Computed values

| formula | symmetry | system | method | remark | result |
|---|---|---|---|---|---|
| LuRhAu<sub>2</sub> | P4/mmm | keeping the ScRhAu<sub>2</sub> lattice | r²SCAN | - | lowest optical phonon at the zone centre (negative if imaginary) 108.5 cm⁻¹ |
| InP5 | Pmc21 | holes | r2SCAN + spin-orbit coupling | The undoped crystal's own electrons and holes change the coefficient by 10 μV/K or more up to 10¹⁸ per cm³ at 600 K and up to 10¹⁹ at 900 K, and the second set's often at heavier doping and lower temperature too. Those values hang on the gap, and on giving electrons and holes the same relaxation time. r2SCAN usually makes a gap too narrow. HSE06 gives these bands a gap of 0.90 eV | Seebeck coefficient at 600 K (doping 1e+18 per cm³) 577 μV/K; Seebeck coefficient at 600 K (doping 1e+19 per cm³) 433 μV/K; Seebeck coefficient at 600 K (doping 1e+20 per cm³) 243 μV/K; Seebeck coefficient at 600 K (doping 1e+21 per cm³) 97 μV/K |